Simulation summary

Calculations on a vacant sulfur site (VS) in CsDy₅S₈ (C2/m) with the study of a defect in DD-RSH-CAM (with r2SCAN+rVV10's lattice and size correction) (remark: 4f levels left out) yield a distance of the deepest charge transition level from the closer band edge, calculated with DD-RSH-CAM of 1.01 eV and a donor ionization energy of the anion vacancy relative to the conduction band edge from DD-RSH-CAM of 0.27 eV.